Mg2ZnCd3Se4Te2 (Cm) was studied in r2SCAN meta-GGA, where its directional harmonic mean hole mass ⟨1/m_h*⟩⁻¹ equals 0.406 m_e, its highest Γ-point phonon frequency of the simulation cell equals 307.8 cm-1 and its energy of mixing ΔE_mix (reference states: MgZn2Se2Te and MgCd2Se2Te, both in space group P3m1) equals 7.003 meV/atom.
Within r2SCAN meta-GGA, tetragonal Ru5 Si4 Zn1 (P4/mmm) is found to have a volume of 13 A^3/atom.